{"formula": "RbHSeO4", "sg": "P1", "xc": "r²SCAN", "energy above hull (E_hull) [meV atom⁻¹]": 0.0, "crystal binding energy relative to isolated atoms [eV/atom]": 3.62, "mass density [g/cm³]": 3.39, "lab value": "density = 3.38 g/cm³ (III, triclinic, 298 K, X-ray)"}
{"formula": "SrLaAgTe3", "sg": "Pnma, #62", "xc": "r2SCAN+rVV10", "energy above hull (E_hull) [meV atom⁻¹]": 35, "crystal binding energy relative to isolated atoms [eV/atom]": 4.27, "mass density [g/cm³]": 6.27, "formation enthalpy with spin-orbit coupling [eV/atom]": -1.459}
{"formula": "CaSc2S4", "sg": "Pnma, #62", "xc": "r²SCAN", "energy above hull (E_hull) [meV atom⁻¹]": 0.0, "crystal binding energy relative to isolated atoms [eV/atom]": 5.41, "mass density [g/cm³]": 2.95}
{"formula": "C16H16N2O3", "sg": "P-1, #2", "xc": "r2SCAN+rVV10", "energy above hull (E_hull) [meV atom⁻¹]": 184, "crystal binding energy relative to isolated atoms [eV/atom]": 5.03, "mass density [g/cm³]": 1.50}
{"formula": "Rb3CeNd2Se6", "sg": "C2/m, #12", "xc": "r2SCAN+rVV10", "remark": "4f levels left out", "energy above hull (E_hull) [meV atom⁻¹]": 0.0, "mass density [g/cm³]": 4.94, "net magnetisation (Nd-4f moments not included) [μB per formula unit]": 1}
{"formula": "CsFeHfS3", "sg": "P-1, #2", "xc": "r²SCAN", "energy above hull (E_hull) [meV atom⁻¹]": 23, "crystal binding energy relative to isolated atoms [eV/atom]": 4.86, "mass density [g/cm³]": 5.18, "formation enthalpy with spin-orbit coupling [eV/atom]": -1.429}
{"formula": "FrK2Ag3Sb2", "sg": "R-3m, #166", "xc": "r2SCAN+rVV10", "energy above hull (E_hull) [meV atom⁻¹]": 0.0, "mass density [g/cm³]": 5.59, "formation enthalpy with spin-orbit coupling [eV/atom]": -0.408}
{"formula": "C12H14N2S6", "sg": "P-1, #2", "xc": "r2SCAN+rVV10", "energy above hull (E_hull) [meV atom⁻¹]": 166, "crystal binding energy relative to isolated atoms [eV/atom]": 4.53, "mass density [g/cm³]": 1.67}
{"formula": "RbCdAs", "sg": "P6_3/mmc, #194", "xc": "r2SCAN+rVV10", "energy above hull (E_hull) [meV atom⁻¹]": 29, "crystal binding energy relative to isolated atoms [eV/atom]": 2.25, "mass density [g/cm³]": 4.80}
{"formula": "MnC6H2O4N2·2H2O", "sg": "P-1, #2", "xc": "r2SCAN+rVV10", "energy above hull (E_hull) [meV atom⁻¹]": 161, "crystal binding energy relative to isolated atoms [eV/atom]": 5.06, "mass density [g/cm³]": 2.17}
{"formula": "RbPbAs", "sg": "P3m1, #156", "xc": "r2SCAN+rVV10", "energy above hull (E_hull) [meV atom⁻¹]": 10, "crystal binding energy relative to isolated atoms [eV/atom]": 2.77, "mass density [g/cm³]": 5.86, "formation enthalpy with spin-orbit coupling [eV/atom]": -0.428}
{"formula": "TlTi5Se8", "sg": "C2/m, #12", "xc": "r²SCAN", "remark": "One compound that might be among its lowest competing phases, TlTi12Se16 (structure by analogy, space group P-1, with 29 atoms in its primitive cell), went uncalculated, so the energy above the hull may be too low", "energy above hull (E_hull) [meV atom⁻¹]": 0.0}
{"formula": "alpha-Hf2O(PO4)2", "sg": "C2/m", "xc": "r²SCAN", "energy above hull (E_hull) [meV atom⁻¹]": 0.0, "crystal binding energy relative to isolated atoms [eV/atom]": 6.59, "mass density [g/cm³]": 5.51, "formation enthalpy with spin-orbit coupling [eV/atom]": -3.118}
{"formula": "PdP3O9", "sg": "Cc, #9", "xc": "r²SCAN", "energy above hull (E_hull) [meV atom⁻¹]": 22, "crystal binding energy relative to isolated atoms [eV/atom]": 4.93, "mass density [g/cm³]": 3.54}
{"formula": "Na5InCl8", "sg": "Cmmm, #65", "xc": "r2SCAN+rVV10", "energy above hull (E_hull) [meV atom⁻¹]": 3, "crystal binding energy relative to isolated atoms [eV/atom]": 3.29, "mass density [g/cm³]": 2.50}
{"formula": "Cs2PbCe2Se6", "sg": "C2/m, #12", "xc": "r2SCAN+rVV10", "energy above hull (E_hull) [meV atom⁻¹]": 36, "crystal binding energy relative to isolated atoms [eV/atom]": 4.27, "mass density [g/cm³]": 5.10, "formation enthalpy with spin-orbit coupling [eV/atom]": -1.565}
{"formula": "MgSn(CO3)2", "sg": "R-3, #148", "xc": "r²SCAN", "energy above hull (E_hull) [meV atom⁻¹]": 101, "crystal binding energy relative to isolated atoms [eV/atom]": 5.49, "mass density [g/cm³]": 3.83, "formation enthalpy with spin-orbit coupling [eV/atom]": -1.766}
{"formula": "InGa2AlSe6", "sg": "C2/c, #15", "xc": "r2SCAN+rVV10", "energy above hull (E_hull) [meV atom⁻¹]": 68, "crystal binding energy relative to isolated atoms [eV/atom]": 3.57, "mass density [g/cm³]": 5.31}
{"formula": "Li2Ti2Pt2GaAl", "sg": "P-4m2, #115", "xc": "r²SCAN", "energy above hull (E_hull) [meV atom⁻¹]": 0.0, "crystal binding energy relative to isolated atoms [eV/atom]": 4.69, "mass density [g/cm³]": 8.72, "formation enthalpy with spin-orbit coupling [eV/atom]": -0.897}
{"formula": "C16H28CoN10O10", "sg": "P-1, #2", "xc": "r2SCAN+rVV10", "energy above hull (E_hull) [meV atom⁻¹]": 192, "crystal binding energy relative to isolated atoms [eV/atom]": 4.57, "mass density [g/cm³]": 1.68}
{"formula": "C6H16Br4CuN2", "sg": "P-1, #2", "xc": "r2SCAN+rVV10", "energy above hull (E_hull) [meV atom⁻¹]": 77, "crystal binding energy relative to isolated atoms [eV/atom]": 3.86, "mass density [g/cm³]": 2.51}
{"formula": "Sr2Sc2O5", "sg": "P4/mmm", "xc": "r²SCAN", "energy above hull (E_hull) [meV atom⁻¹]": 89, "crystal binding energy relative to isolated atoms [eV/atom]": 6.28, "mass density [g/cm³]": 4.41}
{"formula": "MnNbCl6", "sg": "C2/c", "xc": "r2SCAN+U+rVV10", "energy above hull (E_hull) [meV atom⁻¹]": 41, "mass density [g/cm³]": 3.02}
{"formula": "In2Te2S", "sg": "I4_1md, #109", "xc": "r2SCAN+rVV10", "energy above hull (E_hull) [meV atom⁻¹]": 126, "crystal binding energy relative to isolated atoms [eV/atom]": 3.09, "mass density [g/cm³]": 4.32, "formation enthalpy with spin-orbit coupling [eV/atom]": -0.408}